Computed values

DFT-r2SCAN gives Na4BeAlSi4O12Cl (I-4) an energy above hull of 0.0 meV/atom, a cohesive energy of 5.70 eV/atom and a density of 2.36 g/cm³. In experiments on it, the density is 2.4 g/cm³ (tugtupite).
DFT-r2SCAN gives orthorhombic Ba2AgSi3 (Fddd) an energy above hull of 0.0 meV/atom, a cohesive energy of 4.01 eV/atom and a density of 4.85 g/cm³.
r2SCAN+rVV10 predicts that monoclinic PtGeF6 (C2/m) has an energy above hull of 48 meV/atom, a cohesive energy of 3.96 eV/atom, a density of 6.22 g/cm³ and a formation energy with spin-orbit coupling of -2.019 eV/atom.
r2SCAN+U gives cubic Sr2MnTiO6 (Pm-3m) an energy above hull of 16 meV/atom and a density of 5.42 g/cm³.
DFT-r2SCAN gives Ce2PH2I (P-3m1) an energy above hull of 12 meV/atom, a cohesive energy of 4.15 eV/atom, a density of 5.85 g/cm³ and a formation energy with spin-orbit coupling of -1.271 eV/atom.
DFT-r2SCAN gives monoclinic Ag2CuP2O7 (C2/c) an energy above hull of 0.0 meV/atom, a cohesive energy of 4.63 eV/atom and a density of 4.67 g/cm³.